First-principles data

## InZrF₇ [P2₁]
r²SCAN+rVV10 results
total magnetization per formula unit: 0.00 μB

## SmCo₂Si₂ [I4/mmm]
DFT (r2SCAN) results
remark: 4f moments left out
total magnetization per formula unit: 0.00 μB

## FeMo₇(P₂O₇)₈ [P1̄]
r²SCAN+U results
remark: the magnetic order is undecided
total magnetization per formula unit: 8.0 μB

## AgCu₃O₄ [P2/m]
DFT (r2SCAN) results
total magnetization per formula unit: 0.00 μB

## Cd4In8Sn4AsP15 [Cm]
r²SCAN+rVV10 results
total magnetization per formula unit: 0.00 μB

## LaCo2Ga8 [Pbam]
DFT (r2SCAN) results
total magnetization per formula unit: 0.00 μB

## Pt3Hg2Zn2 [C2/m]
DFT (LDA) results
total magnetization per formula unit: 0.00 μB

## MgMnBr₆ [P1̄]
hybrid DFT (HSE06) results
remark: another spin order may be lower
total magnetization per formula unit: 3.00 μB

## HgMnI₃ [P1̄]
r²SCAN+U+rVV10 results
total magnetization per formula unit: 0.00 μB

## HfV [P-6m2]
DFT (PBE) results
remark: another spin order may be lower
total magnetization per formula unit: 1.10 μB

## pentasodium aluminate [P2₁/m]
DFT (r2SCAN) results
total magnetization per formula unit: 0.00 μB

## CdVO₃ [P4mm]
SCAN results
remark: another spin order may be lower
total magnetization per formula unit: 0.90 μB

## lithium metatitanate [Cmc2₁]
r²SCAN+U results
total magnetization per formula unit: 0.00 μB

## CaAg₉Au₁₇ [Imm2]
DFT (r2SCAN) results
total magnetization per formula unit: 0.00 μB

## LaGa2 [P6/mmm]
r²SCAN+rVV10 results
total magnetization per formula unit: 0.00 μB

## Bi₃Te [P3̄m1]
r²SCAN+rVV10 results
total magnetization per formula unit: 0.00 μB